r2SCAN+U predicts that Li4GdUO6 (C2) has an electron effective mass along b of 8.1 m_0 and an a-axis electron effective mass of 26 m_0.

HSE06+D3 predicts that B2C8HgN8 (P-3m1) (at 0.5 GPa) has a volume per atom of 16.2 Å^3/atom.

r²SCAN predicts that La4YCu5 (P4/mmm) has a Drude plasma frequency of 4.86 eV, a Fermi-surface rms average of v_F of 5.70 ×10⁵ m/s, a resistivity–mean free path product (ρλ) of 12.2 ×10⁻¹⁶ Ω m², an ω_p,min of 4.14 eV, a largest principal value of ω_p of 5.18 eV and a ρ_0λ along the best axis of 10.8 ×10⁻¹⁶ Ω m².

r²SCAN gives Pd2Pt5Ti (Pbam) an E_form of -0.48 eV atom⁻¹.